Simulation summary

- orthorhombic TaNiB2 (tantalum nickel boride) [Pnma]: DFT (PBEsol) theoretical density 11.50 g/cm³, formation energy with respect to competing phases 20 meV atom⁻¹, Fermi-level density of states 0.39 per eV per atom [experiment: TaNiB2 (phase not stated): density = 10.1 g/cm³]
- monoclinic CsK2YbCr2O8 [Cm]: r²SCAN+U plasma frequency 0.30 eV, rms Fermi velocity ⟨v_F²⟩^(1/2) 0.55 ×10⁵ m/s, ρ_0 × λ 319 ×10⁻¹⁶ Ω m², minimum unscreened plasma frequency 0.11 eV, ω_p,max 0.39 eV, figure of merit ρλ along the optimal transport axis 197 ×10⁻¹⁶ Ω m²
- orthorhombic Ca3Mn2CoRu3P6 [F222]: WC DOS within ~0.4 eV of E_F 0.561 states/eV per atom
- tetragonal Ce2PbH2 (cerium lead hydride) [I4/mmm]: r2SCAN meta-GGA real part of the dielectric function at 633 nm 6.6, imaginary permittivity ε″ at 633 nm 17
- rhombohedral RuZrNbN2 (ruthenium zirconium niobium nitride) [R3m], -3% uniaxial strain along [0001]: MACE-MPA-0 (machine-learned potential) V/N 12.3 A^3/atom
- HgZnTe2 [Pna21]: r2SCAN meta-GGA lattice thermal conductivity along the a axis at room temperature from the Boltzmann transport equation with r2SCAN 0.77 W/mK, component of the lattice thermal conductivity tensor along b at room temperature (DFT-r2SCAN, BTE) 0.89 W/mK, c-axis lattice thermal conductivity at room temperature from the Boltzmann transport equation with r2SCAN 1.02 W/mK, Λ_50 at room temperature (phonon BTE, r2SCAN) 53.7 nm, direction-averaged phonon thermal conductivity of the isotopically pure crystal at room temperature from the Boltzmann transport equation with r2SCAN 0.90 W/mK, four-phonon (4ph) share of scattering among the phonons responsible for heat transport at room temperature from the Peierls–Boltzmann equation in r2SCAN 24.5 %
- orthorhombic CoNi14As (cobalt nickel arsenide) [Amm2]: r2SCAN meta-GGA Fermi-level DOS projected onto Co 3d orbitals (per eV per Co atom) 1.00, Fermi-level DOS projected onto Ni 3d orbitals (per eV per Ni atom) 1.04, Fermi-level DOS projected onto As 4s orbitals (per eV per As atom) 0.070, Fermi-level DOS projected onto As 4p orbitals (per eV per As atom) 0.28
- tetragonal Mg5Ge3 (magnesium germanide) [I4/mcm]: r2SCAN meta-GGA n(Ge 4s) per atom summed over filled states 1.7, occupied Ge 4s band centre relative to E_F -8.57 eV, n(Ge 4p) per atom summed over filled states 4.1, occupied Ge 4p band centre relative to E_F -2.83 eV
- La2Pd3AuSn2 [P3m1], (10-10) surface, ending in half a plane of Sn over LaPd2: r2SCAN meta-GGA workfunction 3.86 eV
- monolayer MoS2/Mo(111): r²SCAN+rVV10 W_ad (unrelaxed) 2.294 J/m^2, out-of-plane spacing between the 2D layer and the electrode 1.792 Å, contact work function 4.000 eV, vacuum-level shift ΔE_vac upon sheet adsorption 0.890 eV
- monoclinic Mg(NH3)2Cl2 [C2/m], H monovacancy (V_{H}), site 8j at 0.19 0.4 0.86: r²SCAN+rVV10 with HSE06 band edges (remark: The perfect crystal gains by a distortion that a defect or a carrier set off in another calculation, so it is probably unstable at 0 K, and these numbers are for the undistorted form) zero-phonon line for hole capture in charge state -1 3.26 eV, structural relaxation energy after a defect of charge -1 captures a hole 1.16 eV, ⟨ħω⟩ (h⁺ capture, initial q = -1) 105 meV, classical nonradiative hole-trapping barrier (defect charge -1 before capture) 0.96 eV, peak photon energy emitted if hole capture by the -1 charge state is radiative 2.11 eV, emission FWHM at room temperature for hole capture in charge state -1 0.83 eV
- rhombohedral SnV3Cl8 (tin vanadium chloride) [R-3m]: r²SCAN+U+rVV10 computed bandgap 2.67 eV
- Na6UO6 [R-3]: r2SCAN meta-GGA V/N 14.0 A^3/atom
- monoclinic AgInGa4Te8 (silver indium gallium telluride) [C2], positive charge carriers (holes): r²SCAN with spin–orbit coupling (remark: The undoped crystal's own electrons and holes change the coefficient by 10 μV/K or more up to 10¹⁸ per cm³ at 600 K and up to 10¹⁹ at 900 K, and the second set's often at heavier doping and lower temperature too. Those values, of which some even have their sign reversed, hang on the gap, and on giving electrons and holes the same relaxation time. r2SCAN usually makes a gap too narrow. HSE06 gives these bands a gap of 0.75 eV) S (600 K, doping 1e+18 cm⁻³) 289 uV/K, S (600 K, doping 1e+19 cm⁻³) 371 uV/K, S (600 K, doping 1e+20 cm⁻³) 206 uV/K, S (600 K, doping 1e+21 cm⁻³) 64 uV/K
- rhombohedral B3Al5As3P5 [R3m]: PET-MAD-S 1.6 (machine-learned potential) V/N 18.0 A^3/atom
- triclinic Mn3Fe2Ti(PO4)6 [P1]: r²SCAN+U n(P 3p) per atom summed over filled states 1.0, DOS-weighted average of E − E_VBM over occupied P 3p states -6.26 eV, n(O 2p) per atom summed over filled states 5.0, DOS-weighted average of E − E_VBM over occupied O 2p states -4.07 eV